Simulation summary

## BaCu$_{2}$O$_{2}$ (space group I4$_{1}$/amd), under +2.25% shear between [001] and [100]
DFT (PBEsol) results
remark: without LO-TO splitting
highest-frequency Γ mode without LO–TO splitting: 611 cm⁻¹

## NaAlSbH (space group P63mc)
CAM-B3LYP results
C$_{33}$: 36.97 GPa
C$_{44}$: 11.20 GPa
VRH Poisson's ratio: 0.243
longitudinal sound speed in the polycrystalline material: 4.157 km s⁻¹
isotropic aggregate V$_{S}$: 2.421 km s⁻¹
Debye characteristic temperature from elastic data: 283.4 K

## La$_{2}$OSe$_{2}$ (space group Ibam)
r2SCAN meta-GGA results
E$_{form}$: -2.87 eV atom⁻¹

## rhombohedral WS$_{2}$, 300 K
r2SCAN+rVV10 results
median speed of heat-carrying phonons along the lowest-κ direction: 1.1 km s⁻¹
τ$_{median}$ of heat carriers along the axis of smallest κ: 90 ps

## monolayer SnS in contact with Ta(111)
r2SCAN+rVV10 with HSE06 band edges results
remark: the sheet didn't stay whole; this method failed a lab check: a barrier's change between two contacts, against spectra
n-type Schottky barrier: 0.976 eV
p-type Schottky barrier: 1.161 eV

## Ba4Mn3O10 (space group Cmce)
r2SCAN+U results
elastic stiffness C11: 207 GPa
elastic stiffness C12: 74.8 GPa
elastic stiffness C13: 63.4 GPa
elastic stiffness C22: 193 GPa
elastic stiffness C23: 78.5 GPa
elastic stiffness C33: 169 GPa

## NaPaGeO5 (space group C2/c)
r2SCAN meta-GGA results
atomic volume: 15.2 Å³ per atom

## Bi$_{2}$Se$_{2}$S (space group Immm), n-type carriers
r2SCAN with spin–orbit coupling results
remark: The undoped crystal's own electrons and holes change the coefficient by 10 μV/K or more up to 10¹⁸ per cm³ at 300 K, up to 10¹⁹ at 600 K and up to 10²⁰ at 900 K, and the second set's often at heavier doping and lower temperature too. Those values hang on the gap, and on giving electrons and holes the same relaxation time. r2SCAN usually makes a gap too narrow. HSE06 gives these bands a gap of 0.10 eV
thermopower S with 1e+18 carriers/cm³ at 300 K: -91 uV/K
thermopower S with 1e+19 carriers/cm³ at 300 K: -119 uV/K
thermopower S with 1e+20 carriers/cm³ at 300 K: -72 uV/K